First-principles data

| compound | space group | system | method | remark | result |
|---|---|---|---|---|---|
| monoclinic Bi1 In1 S2 Se1 | P2_1/m | - | r²SCAN+rVV10 | - | elastic constant (C11) 62.4 GPa; elastic constant (C12) 22.1 GPa; elastic constant (C13) 19.5 GPa; elastic constant (C22) 86.3 GPa; elastic constant (C23) 22.3 GPa; elastic constant (C33) 65.0 GPa |
| RbSmMo2O8 | Pbcn | Sm vacancy | r²SCAN with HSE06 band edges | further charges may be stable | emission width at 300 K (electron capture at charge -2) 0.76 eV |
| monoclinic H1 La1 S2 | P2_1/m | -3% uniaxial strain parallel to [100] | HISS | - | lowest optical phonon at the zone centre (negative if imaginary) 70.16 cm⁻¹ |
| cubic Al1 Cr2 S4 | Fd-3m | - | r2SCAN meta-GGA | - | site moments (Al) 0.03 μB; site moments (Cr) 3.08 μB; site moments (S) -0.05 μB |